Simulation summary

At the PBE+U level, cubic CoCr4MgO8 (space group F-43m) shows a unit cell volume (56 atoms) of 608.7 Å³.

At the SevenNet-l3i5 (machine-learned potential) level, Co3S4 (space group Fd-3m) shows a unit cell volume of 803.0 Å³ and a number of atoms in the cell of 56.

According to r2SCAN+rVV10, AgBiTeSe (space group P63mc) has a cell volume (8 atoms) of 239.0 Å³ and a volume per atom of 29.88 Å³.

According to r2SCAN+rVV10, hexagonal BiRhTh (space group P6_3mc) has a unit cell volume of 148.9 Å³ and a number of formula units Z of 2.